Calculated properties

a beryllium aluminate(311) slab (Fd-3m) was studied in r²SCAN (remark: may be polar), where its γ_surf equals 2.00 J/m². Within r²SCAN+SOC, hole transport in filled skutterudite Os4ThAs12 (remark: The undoped crystal's own electrons and holes change the coefficient by 10 μV/K or more up to 10¹⁸ per cm³ at 600 K and up to 10¹⁹ at 900 K, and the second set's often at heavier doping and lower temperature too. Those values hang on the gap, and on giving electrons and holes the same relaxation time. r2SCAN usually makes a gap too narrow. HSE06 gives these bands a gap of 0.65 eV) is found to have a S (300 K, doping 1e+18 cm⁻³) of 359 μV K⁻¹, a S (300 K, doping 1e+19 cm⁻³) of 175 μV K⁻¹ and a S (300 K, doping 1e+20 cm⁻³) of 63 μV K⁻¹.